Compound, Symmetry, Method, Bulk over shear modulus, Longitudinal sound speed [km/s], Transverse sound speed [km/s], Mean sound speed [km/s], Debye temperature [K], Minimum lattice thermal conductivity [W/(m K)]
half-Heusler hafnium nickel stannide, F-43m, DFT (r2SCAN), 1.60, 4.91, 2.87, 3.18, 356, 0.84